Within TPSS, α-NbPd3 (+3% biaxial strain in the (110) plane) is found to have an electronic density of states near the Fermi level (within about 0.2 eV) of 0.493 states/eV per atom and a Fermi-surface average of vF of 4.426 10⁵ m/s. Measurements on CaMg2 (P63/mmc) find a = 6.23, c = 10.12 Å (hexagonal, phase in as-cast multiphase Mg-Ca-Mn-Zr-Y alloy, XRD). Within revTPSS, hexagonal Laves phase CaMg2 is found to have an a of 6.228 Å and a length of lattice vector c of 10.002 Å.